Formula & Symmetry & Method & Remark & B/G ratio & vl [km/s] & Transverse acoustic velocity [km/s] & Mean sound velocity vm [km/s] & ΘD [K] & Theoretical minimum κL [W m-1 K-1] \\
\hline
Sn2MgScLa & I-4m2 & r2SCAN & metallic, and in good metals electrons carry most of the heat & 1.78 & 4.39 & 2.49 & 2.77 & 274 & 0.58 \\
Al10Si2O19 & Pm & r2SCAN & - & 1.63 & 8.38 & 4.87 & 5.40 & 721 & 2.0 \\
Ir8La3Sr & R3m & r2SCAN & metallic, and in good metals electrons carry most of the heat & 3.14 & 4.15 & 1.96 & 2.21 & 246 & 0.63 \\
MoErO4F & P21/c & r2SCAN & - & 2.24 & 5.08 & 2.69 & 3.00 & 375 & 1.0 \\
Pd6BP & R-3 & r2SCAN & metallic, and in good metals electrons carry most of the heat & 4.92 & 4.57 & 1.83 & 2.07 & 253 & 0.77 \\
Y6C2O2N & C2/m & r2SCAN & metallic, and in good metals electrons carry most of the heat & 1.43 & 6.56 & 3.95 & 4.37 & 508 & 1.2 \\
Gd7O12 & R-3 & r2SCAN & metallic, and in good metals electrons carry most of the heat & 4.49 & 4.83 & 2.00 & 2.26 & 275 & 0.82 \\
Y3PbC & Pm-3m & r2SCAN & metallic, and in good metals electrons carry most of the heat & 1.30 & 4.97 & 3.06 & 3.38 & 350 & 0.75 \\
CrCuSrTe3 & Cmcm & r2SCAN+rVV10 & metallic, and in good metals electrons carry most of the heat & 2.00 & 3.56 & 1.95 & 2.17 & 219 & 0.48 \\
Hf6RhAs2 & P-62m & r2SCAN & metallic, and in good metals electrons carry most of the heat & 1.78 & 4.48 & 2.54 & 2.82 & 313 & 0.74 \\
YSc2Fe9 & R-3m & r2SCAN & metallic, and in good metals electrons carry most of the heat & 1.82 & 5.60 & 3.15 & 3.51 & 426 & 1.1 \\
Zn3Rh2Ti2 & C2/m & r2SCAN & metallic, and in good metals electrons carry most of the heat & 2.53 & 5.02 & 2.56 & 2.87 & 348 & 0.94 \\
elpasolite ScNaK2F6 & - & r2SCAN & - & 1.71 & 5.43 & 3.11 & 3.46 & 417 & 1.1 \\
BiSb2Te3 & P-3m1 & r2SCAN+rVV10 & metallic, and in good metals electrons carry most of the heat & 1.57 & 2.95 & 1.73 & 1.92 & 178 & 0.35 \\
Ti3Pt4Bi4 & I-42m & r2SCAN & - & 2.98 & 3.81 & 1.83 & 2.06 & 216 & 0.52 \\
Mg4VPd15 & P4/mmm & r2SCAN & metallic, and in good metals electrons carry most of the heat & 3.11 & 4.72 & 2.24 & 2.52 & 304 & 0.84 \\